Calculated properties

Calculations on monoclinic ordered SrCaCdAsSb$_{0.5}$P$_{0.5}$ [Cm, #8] with HSE yield a volume of the conventional unit cell (20 atoms) of 555.8 Å³ and a volume per atom of 27.79 Å³.

Calculations on PbBi30TcSe40S8 [P1] with r2SCAN+rVV10 yield a cell volume (Z = 1) of 2367 Å³.

With PET-MAD-S 1.6 (machine-learned potential), we obtain for monoclinic LaHf$_{2}$Zn$_{3}$In$_{6}$ [C2/m, #12] a volume of the unit cell (24 atoms) of 512.1 Å³ and a volume per atom of 21.34 Å³.

Calculations on tetragonal Ta$_{3}$W$_{2}$Co [P4/mmm, #123] with SOGGA yield a volume of the unit cell of 93.79 Å³ and a number of formula units Z of 1.

With HSE, we obtain for orthorhombic YLaSi$_{2}$ [Pmc2$_{1}$, #26] a unit cell volume (Z = 2) of 189.2 Å³ and a volume per atom of 23.65 Å³.

Calculations on CrB-type NiB with PET-OMat-S (machine-learned potential) yield a cell volume of 64.20 Å³ and a number of atoms in the cell of 8.

With SevenNet-0+D3(BJ) (machine-learned potential), we obtain for triclinic C$_{6}$H$_{6}$In$_{2}$F$_{2}$O$_{4}$ [P$\bar{1}$, #2] a cell volume of 215.8 Å³ and a number of atoms in the cell of 20.

With r²SCAN, we obtain for Mo2N [Pnnm] a volume of the conventional unit cell (6 atoms) of 72.79 Å³ and a volume per atom of 12.13 Å³.

With SevenNet-l3i5 (machine-learned potential), we obtain for hexagonal Hf$_{3}$Al$_{3}$C$_{5}$ [P6$_{3}$/mmc, #194] a conventional cell volume of 264.0 Å³, a number of atoms in the cell of 22 and a volume per atom of 12.00 Å³.

Calculations on trigonal NaSrTmCl$_{6}$ [P$\bar{3}$1c, #163] with r2SCAN+rVV10 yield a conventional cell volume (Z = 2) of 502.9 Å³.

Calculations on RhAuSn2 [P-3m1] with r²SCAN yield a unit-cell volume (4 atoms) of 82.60 Å³ and a volume per atom of 20.65 Å³.

With GGA-PBEsol, we obtain for hexagonal close-packed Ti a conventional cell volume (2 atoms) of 33.37 Å³.

With SevenNet-0 (machine-learned potential), we obtain for VFe2Hf [Fm-3m] a unit cell volume (Z = 4) of 220.7 Å³ and a volume per atom of 13.79 Å³.

Calculations on orthorhombic Th$_{2}$S$_{3}$ [Pnma, #62] with vdW-DF3-opt2 yield a unit cell volume of 458.8 Å³ and a number of formula units Z of 4.

With GGA-PBEsol, we obtain for orthorhombic AuMg$_{3}$Zn$_{2}$ [Amm2, #38] a volume of the conventional unit cell of 204.5 Å³ and a number of formula units Z of 2.

Calculations on rhombohedral PbCO$_{3}$ [R3m, #160] with GGA-PBE yield a unit cell volume (hexagonal axes, Z = 3) of 209.2 Å³.

Calculations on cubic Cs$_{2}$O [Fm$\bar{3}$m, #225] with r²SCAN yield a volume of the conventional unit cell of 374.5 Å³ and a number of atoms in the cell of 12.

Calculations on monoclinic Sr$_{3}$Ca$_{3}$GeO$_{8}$ [C2/m, #12] with GGA-PBEsol yield a unit cell volume of 453.9 Å³, a number of atoms in the cell of 30 and a volume per atom of 15.13 Å³.

Calculations on Ag4SiGeSe2S4 [Cm] with HISS yield a cell volume V of 553.0 Å³ and a number of formula units Z of 2.

With TM, we obtain for Ag2CuAl [P4mm] a volume of the conventional unit cell of 59.29 Å³, a number of atoms in the cell of 4 and a volume per atom of 14.82 Å³.

Calculations on Cu2MgSnS4 [I-4] with GGA-PBEsol yield a cell volume V of 323.5 Å³ and a number of formula units Z of 2.

Calculations on triclinic Cu$_{2}$FeAlO$_{5}$ [P$\bar{1}$, #2] with r2SCAN+U yield a conventional cell volume (72 atoms) of 744.5 Å³.

Calculations on orthorhombic TiNbCu$_{2}$ [Pmm2, #25] with GGA-PBE yield a unit cell volume of 59.71 Å³, a number of formula units Z of 1 and a volume per atom of 14.93 Å³.

With r2SCANh, we obtain for triclinic Zn$_{8}$Ti$_{7}$MoN$_{16}$ [P1, #1] a cell volume (32 atoms) of 384.0 Å³.